Calculated properties

In4SiCS2 (I-42m) by DFT (LDA) => unit cell volume (16 atoms) 370.0 Å³, volume per atom 23.13 Å³
Cs2MgC2O6 (R-3m) by DFT (r2SCAN) (remark: doubtful: it relaxed to a cell whose proportions differ from the given one's by over 8%) => cell volume (hexagonal axes, Z = 3) 516.9 Å³
MnPdNi (P-6m2) by DFT (r2SCAN) => volume of the conventional unit cell 40.27 Å³, number of atoms in the cell 3
half-Heusler TiIrAs (F-43m) by SCAN => unit cell volume (12 atoms) 200.6 Å³
In<sub>3</sub>AlN<sub>4</sub> (Pm) by DFT (LDA) => volume of the unit cell 110.9 Å³, number of formula units Z 1, volume per atom 13.87 Å³
NbMoSe<sub>4</sub> (Cm) by rVV10 => unit-cell volume (12 atoms) 262.4 Å³, volume per atom 21.87 Å³
Sn6MgZnO8 (P1) by DFT (r2SCAN) => volume of the unit cell 282.7 Å³, number of atoms in the cell 16
Re5GeB2 (I4/mcm) by DFT (r2SCAN) => unit cell volume (32 atoms) 395.5 Å³, volume per atom 12.36 Å³
B2 nickel monoaluminide by r2SCAN+rVV10 => cell volume (Z = 1) 23.32 Å³, volume per atom 11.66 Å³
naquite (iron monosilicide) by HSE06+D3 => unit cell volume 86.80 Å³, number of atoms in the cell 8
LuScBr3Cl3 (R3) by DFT (PBE) => unit cell volume (hexagonal axes) 847.2 Å³, number of formula units Z 3
Ag<sub>2</sub>CdFe<sub>2</sub>Se<sub>5</sub> (Cmc2<sub>1</sub>) by DFT (r2SCAN) => volume of the conventional unit cell 999.6 Å³, number of atoms in the cell 40